In2SbP in I-42d
functional: AMSET without the carriers' screening of phonons (r2SCAN's bands fitted to HSE06's, with spin-orbit coupling)
share of polar phonons in the pure crystal's scattering of electrons at 300 K: 95 %
ratio of the best axis's peak power factor with electrons at 300 K by AMSET to the worst axis's at that doping: 1.0
peak power factor with electrons at 300 K by AMSET along the best axis: 8.3 μW/(cm K²)
conductivity with 10¹⁹ electrons per cm³ at 300 K by AMSET: 2080 S/cm
mobility with 10¹⁹ electrons per cm³ at 300 K by AMSET: 1298 cm²/(V s)

tetragonal In₂Se₄Te in I4/m
functional: AMSET without the carriers' screening of phonons (r2SCAN's bands fitted to HSE06's, with spin-orbit coupling)
share of polar phonons in the pure crystal's scattering of electrons at 300 K: 99 %
ratio of the best axis's peak power factor with electrons at 300 K by AMSET to the worst axis's at that doping: 1.0
peak power factor with electrons at 300 K by AMSET along the best axis: 9.0 μW/(cm K²)
conductivity with 10¹⁹ electrons per cm³ at 300 K by AMSET: 162 S/cm
mobility with 10¹⁹ electrons per cm³ at 300 K by AMSET: 101 cm²/(V s)